Simulation summary

HfVS2Se2 (space group Pm), 2D form, 2 layers by r2SCAN meta-GGA (remark: doubtful) → work function 5.99 eV
Ti2Pd2AlSb (space group I-42d), missing palladium atom by r²SCAN with HSE06 band edges (remark: further charges may be stable) → trap level E_t − E_v (+1/0) 0.20 eV, donor ionization energy (+1/0) 0.66 eV